PbSi3CGe3 (Pmm2) by DFT-HSE06 -> lowest zone-centre optic mode frequency (negative when imaginary) 82.61 cm-1
zircon LuVO₄, +1.5% biaxial strain in the (001) plane by DFT-r2SCAN -> average electron effective mass 1.20 mₑ
NpHICl (R3m) by r2SCAN+rVV10 -> in-plane (ab) electron effective mass 14 mₑ, effective electron mass in the c direction 31 mₑ
Cmcm Pd3S(001) on Fm-3m CoSi2(110) by r2SCAN+rVV10 -> interfacial work of separation 3.04 J/m2, d_min (film–substrate) 2.34 angstrom
Nb₄WIr₅ (P4/mmm) by DFT-r2SCAN -> interband contribution to ε2 at 0.5 eV 43, interband contribution to ε2 at 0.75 eV 24, interband contribution to ε2 at 1 eV 16, interband contribution to ε2 at 1.25 eV 10, interband contribution to ε2 at 1.5 eV 12, interband contribution to ε2 at 2 eV 26
FrAt₂ (C2/m) by r2SCAN+rVV10 -> electric field gradient (EFG) Vzz at francium nuclei 6.29 ×10²¹ V/m², electric field gradient asymmetry η at the francium nucleus 0.22
NaBiMgBr₆ (P3̄1c) by r2SCAN+rVV10 -> electron effective mass mn* (density of states) 1.6 mₑ, effective density of states in the conduction band at 300 K 4.9e+19 cm⁻³, energy separation between the two lowest conduction bands 0.00 eV, hole eff. mass 2.8 mₑ, effective hole mass for density of states calculations 8.7 mₑ, Nv at 300 K 6.5e+20 cm⁻³
AgCuCdSiS4 (I-4), (103) surface, ending in S over Si, from the bulk band edges by DFT-HSE06 -> surface electron affinity (EA) 4.11 eV
Pb7Se2Te5 (C2/m) by DFT-PBEsol -> average volume per atom 31.9 Å³ per atom
Ba₂RuH₆ (Fm3̄m), neutral vacancy on the Ru sublattice, 36-atom cell by r2SCAN+SOC -> calculated largest energy gap near the Fermi level 1.974 eV, calculated energy gap between occupied and unoccupied states 0.000 eV
SiC (P3m1) by evGW@r2SCAN -> calculated band gap 2.76 eV; vs experiment: SiC (phase not stated): band gap 3.3 eV
NaZnP (P6̄m2) by DFT-PBEsol -> lowest zone-centre optic mode frequency (negative when imaginary) 115.8 cm-1
La₂MgAg (P4/mmm) by DFT-r2SCAN -> electron occupation of the 5d subshell per lanthanum atom 2.5, DOS-weighted average of E − EF over occupied La 5d states -1.28 eV, electron occupation of the 4f subshell per lanthanum atom 0.1, DOS-weighted average of E − EF over occupied La 4f states -0.93 eV, electron occupation of the 4d subshell per silver atom 9.7, DOS-weighted average of E − EF over occupied Ag 4d states -4.76 eV
amorphous Co-P (11 at.% P, balance Co) by DFT-r2SCAN (remark: a learned potential made the glass) -> dens. 8.479 g/cm^3, average coordination number 12.39, average bond distance 2.497 angstrom, formation energy 0.001 eV atom⁻¹
CoV₃(PO₄)₄ (P1) by r2SCAN+U -> magnetization M 0.08 μB/atom
CsKZrCl₆ (P3̄1c) by r2SCAN+rVV10 shifted to the HSE06 gap -> optical absorption edge at 1 μm⁻¹ (direct transitions only) 5.21 eV, calculated blueshift of the absorption onset from the bandgap 0.04 eV, optical absorption edge at 10 μm⁻¹ (direct transitions only) 5.49 eV, optical absorption coefficient for vertical transitions at a wavelength of 589 nm 0.00 per μm, ideal solar cell efficiency for a 0.5 μm thick absorber with direct absorption only 0.0 %
CaSn₃S₄ (Pm) by r2SCAN+rVV10 and r2SCAN -> highest electromechanical coupling k² in the thickness-shear mode 10.5 %, maximum effective transverse piezoelectric coefficient e31,f 1.06 C m⁻², largest piezoelectric energy harvesting (PEH) figure of merit 2.9 GPa
MnRhAsO₆ (P3̄1c) by DFT-HSE06 -> calculated band gap 0.00 eV
HgSi8S (R3m) by r2SCAN+rVV10 -> crystallographic density Dx 3.63 g/cm^3, formation energy with respect to competing phases 51 meV atom⁻¹, crystal binding energy relative to isolated atoms 4.30 eV atom⁻¹
K2UF6 (P-62m) by DFT-HSE06 -> calculated direct band gap 3.56 eV
Ba₂Sn₃O₈ (C2/m) by PBE0 -> high-frequency dielectric constant ε∞ 3.36, lowest optical phonon frequency at Γ 97 cm-1, frequency of the highest optical mode at the Γ point (LO–TO splitting included) 645 cm-1
Ba₂MgSnTe₅ (Cmc2₁) by r2SCAN+rVV10 -> calculated band gap 0.09 eV
Pb2CdS2Se (Imm2), +2.25% shear strain between [001] and [100] by DFT-HSE06 -> average electron effective mass 0.19 mₑ
W4Mo5 (I4/mmm) by DFT-r2SCAN -> compression modulus 295 GPa